Simulation summary

Q: What does r2SCAN give for Al2 Co4 Mg1 Mn1 in Pmmm (remark: doubtful)?
A: The magnetic moment is 0.51 μB/atom.

Task: estimate the r2SCAN result for Al1 As3 Sb2 in P3̄m1.
Answer: resistivity times mean free path, ρλ (along c) 11.53 10⁻¹⁶ Ω m²

Task: estimate the r2SCAN result for Na2HfWO6 in R-3.
Answer: electrons per atom (filled shells, Hf 5d) 1.7, band centre from the valence band top (filled shells, Hf 5d) -3.07 eV, electrons per atom (filled shells, W 5d) 3.0, band centre from the valence band top (filled shells, W 5d) -4.20 eV, electrons per atom (filled shells, O 2p) 5.0 and band centre from the valence band top (filled shells, O 2p) -2.12 eV

Q: What does r2SCAN give for In1 Rh1 Zn2 in I4̄m2?
A: The reflectance (450 nm) is 48 %, the reflectance (550 nm) is 47 %, the reflectance (633 nm) is 47 % and the reflectance (650 nm) is 47 %.

Q: What does r2SCAN give for Al5 W1 in R3̄c?
A: The mean Bader basin volume (W) is 33.5 Å³ and the mean Bader basin volume (Al) is 11.4 Å³.

Q: What does r2SCAN give for Rh4AuIn5 in P4/mmm?
A: The volume is 17.1 Å³/atom.

Task: estimate the r2SCAN result for Ba2 Ge4 Mg1 Zn3 in P4̄m2.
Answer: plasma frequency 4.56 eV, rms Fermi velocity 9.07 ×10⁵ m/s, resistivity times mean free path 23.7 ×10⁻¹⁶ Ω m², lowest plasma frequency 1.40 eV, highest plasma frequency 5.49 eV and resistivity times mean free path along best axis 16.7 ×10⁻¹⁶ Ω m²

Q: What does r²SCAN+rVV10 give for a FePt(100)/La₂Hf₂O₇(110) stack?
A: The shortest distance across is 2.10 Å and the interface dipole is 1.62 eV.

Task: estimate the r2SCAN result for Sn1 Ta4 in C2/m.
Answer: field gradient Vzz (Sn) 15.4 ×10²¹ V/m² and field gradient's asymmetry (Sn) 0.18

Task: estimate the r²SCAN+rVV10 with HSE06 band edges result for the O_Se defect in B1 Rb1 Se3 in P2₁/c (site 4e at 0.04 0.69 0.86) (remark: further charges may be stable).
Answer: unpaired electrons (charge +1) 1 and unpaired electrons (charge 0) 0.00

Task: estimate the r2SCAN result for Ca2 Pd5 Sn1 in I4mm.
Answer: unscreened plasma energy of free electrons 2.48 eV, least unscreened plasma energy over polarisations 1.65 eV, lowest plasmon 11.08 eV, plasmonic quality −ε1/ε2 at 633 nm 0.44, sunlight absorbed by an opaque piece 42 % and daylight through a 10 nm film 31 %

Task: estimate the MACE-MPA-0 (machine-learned potential) result for Lu1 N3 Zr2 in I4/mmm.
Answer: lowest optical phonon at the zone centre (negative if imaginary) 135.8 cm⁻¹